Calculated properties

According to r2SCAN, Sn and Zr on each other's sites in Ba2ZrSnO6 in Fm-3m (charge: 0) has an energy cost of swapping two nearby atoms of 0.36 eV.
According to r2SCAN, Cu/Ge site exchange in tetragonal HfCuGe in I4/mmm, #139 (charge: 0) has an energy cost of swapping two nearby atoms of 1.77 eV.
At the r2SCAN level, Ge and Ti on each other's sites in Ti2Ge in Pnma (charge: 0) shows an energy cost of swapping two nearby atoms of 2.54 eV.
According to r2SCAN, As/Y site exchange in orthorhombic YAsS in Pnma, #62 (charge: 0) (remark: ends as another defect, in which an exchanged atom lies far from the site that it was given) has an energy cost of swapping two nearby atoms of 4.91 eV.
According to r²SCAN+U, Mg/Ni site exchange in trigonal SrMgNiF6 in P-31c, #163 (charge: 0) has an energy cost of swapping two nearby atoms of 0.00 eV.
According to r2SCAN, Al/Ta site exchange in 211 MAX phase Ta2AlC (charge: 0) has an energy cost of swapping two nearby atoms of 2.49 eV.
According to r²SCAN+U, V/Y site exchange in monoclinic YVF7 in P21/c, #14 (charge: 0) has an energy cost of swapping two nearby atoms of 2.01 eV.
According to r2SCAN, Ge/Mo site exchange in tetragonal Mo5Ge3 in I4/mcm, #140 (charge: 0) has an energy cost of swapping two nearby atoms of 2.14 eV.
At the r2SCAN level, Co/Fe site exchange in cubic CoFeRh4S8 in F-43m, #216 (charge: 0) shows an energy cost of swapping two nearby atoms of 0.13 eV.
At the r2SCAN level, Be and Ho on each other's sites in HoBe13 in Fm-3c (charge: 0) (remark: ends as another defect, in which an exchanged atom lies far from the site that it was given) shows an energy cost of swapping two nearby atoms of 5.78 eV.
At the r2SCAN level, Cd and Pb on each other's sites in Li2CdPb in Fm-3m (charge: 0) shows an energy cost of swapping two nearby atoms of 0.26 eV.
According to r2SCAN, In and Pd on each other's sites in LaPdIn2 in Cmcm (charge: 0) has an energy cost of swapping two nearby atoms of 0.59 eV.
According to r2SCAN, Lu/Mn site exchange in spinel Lu2MnS4 (charge: 0) has an energy cost of swapping two nearby atoms of 1.05 eV.
At the r2SCAN level, Au and Zn on each other's sites in ZnAu2F8 in P21/c (charge: 0) shows an energy cost of swapping two nearby atoms of 2.19 eV.
At the r2SCAN level, S and Ta on each other's sites in Ta6S in C2/c (charge: 0) shows an energy cost of swapping two nearby atoms of 2.42 eV.